Simulation summary

Task: estimate the r2SCAN meta-GGA result for AuMg4 (I4/m) (remark: elastically unstable).
Answer: crystal density 4.82 g/cc

Task: estimate the r2SCAN meta-GGA result for Al4Ga3Ca (P4/mmm).
Answer: principal component of the electric field gradient at the calcium site 0.39 ×10²¹ V/m², Ca-site field-gradient asymmetry parameter 0.00, abs(CQ) for Ca 0.380 MHz, highest Ca NQR frequency 0.081 MHz, principal component of the electric field gradient at the aluminum site -1.17 ×10²¹ V/m² and Al-site field-gradient asymmetry parameter 0.52

Task: estimate the DFT (PBEsol) result for Sn9Si (R3m).
Answer: enthalpy of formation 0.05 eV/atom

Q: What does r2SCAN meta-GGA give for AlInMg14 (P4/mmm)?
A: The unscreened Drude ħω_p is 7.33 eV, the smallest principal value of unscreened ħω_p is 7.27 eV, the ħω of the lowest plasmon is 11.30 eV, the Q_LSP (−ε′/ε″) at 633 nm is 2.6, the solar absorptance αs (opaque) is 11 % and the luminous transmittance T_lum for a 10 nm thin film is 22 %.

Q: What does r2SCAN+rVV10 give for spinel ZnY2Se4 (at a temperature of 300 K)?
A: The lattice heat conductivity is 4.3 W/(m·K), the lattice thermal conductivity κ_pure of isotopically pure material is 4.3 W/(m·K), the lattice thermal conductivity at a grain size of 100 nm is 2.3 W/(m·K), the phonon thermal diffusivity Dph is 2.9 mm²/s, the volumetric specific heat at constant volume is 1.50 MJ/(m³ K) and the heat-capacity-weighted anharmonic linewidth-to-frequency ratio in percent is 1.6.

Q: What does r2SCAN+U give for Cr2Mn3Si3O12 (Ia-3d)?
A: The O 2p electron count per atom (filled states) is 5.2 and the occupied O 2p band center relative to the valence band maximum is -4.18 eV.

Q: What does r2SCAN+rVV10 give for RuLaGeO (P4/nmm)?
A: The unscreened Drude ħω_p is 2.93 eV, the smallest principal value of unscreened ħω_p is 0.48 eV, the ħω of the lowest plasmon is 14.04 eV, the solar absorptance αs (opaque) is 63 %, the luminous transmittance T_lum for a 10 nm thin film is 45 % and the spectral width of the hyperbolic regime is 0.11 eV.

Task: estimate the r2SCAN meta-GGA result for PtRh2MgB (P4/mmm).
Answer: principal component of the electric field gradient at the magnesium site -0.10 ×10²¹ V/m², Mg-site field-gradient asymmetry parameter 0.00, abs(CQ) for Mg 0.475 MHz, highest Mg NQR frequency 0.143 MHz and principal component of the electric field gradient at the rhodium site 3.64 ×10²¹ V/m²

Task: estimate the PET-OMAD-S (machine-learned potential) result for BiScO3 (Cc).
Answer: lowest zone-centre optic mode frequency (negative when imaginary) 21.35 cm-1

Task: estimate the r2SCAN meta-GGA result for MoNb3 (Cmcm).
Answer: N(E) within ~0.2 eV of EF 1.002 states/eV per atom

Q: What does r2SCAN+rVV10 give for the 121Sb Mössbauer resonance in AgSrSb (P-62m)?
A: The mean isomer shift δ with respect to InSb is 1.10 mm/s.

Q: What does r2SCAN meta-GGA give for the a-HfO2/crystalline W3HfN4 interface, with 7 interfacial O atoms per nm² (remark: a learned potential made the glass)?
A: The workfunction of the detached gate metal is 5.823 eV.

Task: estimate the r2SCAN+rVV10 result for melt-quenched amorphous SiC (atomic ratio Si:C = 85:15, 2.364 g/cm3) (remark: a learned potential made the glass).
Answer: κ_min (Cahill-Pohl, 300 K) 1.1 W/(m·K), high-temperature minimum thermal conductivity (Cahill model) 1.4 W/(m·K), vL 7.89 km s⁻¹ and transverse elastic wave velocity 4.75 km s⁻¹

Task: estimate the DFT-LDA result for ruthenium at the iridium position (site 1 of 2) in Rh3Ir3Sc2B4 (P2/m) (sublattice concentration 1/6) (remark: doubtful).
Answer: net μ_spin per cell 0.001 Bohr magnetons

Task: estimate the r2SCAN+rVV10 result for C9H15ClN2O3 (P21).
Answer: stiffness coefficient c46 -0.5 GPa

Task: estimate the BEEF-vdW result for Co4SrBaO8 (P-31m) (remark: not the ground state).
Answer: N(E) within ~0.4 eV of EF 0.877 states/eV per atom, spin polarization near the Fermi level -2.28 % and highest spin moment of any atom 1.933 Bohr magnetons